[r²SCAN] BaLaSi2 (space group Cmcm): unit cell volume = 474.2 Å³, number of formula units Z = 4
[r²SCAN] GdGe2Ir (space group Immm): unit cell volume (32 atoms) = 613.8 Å³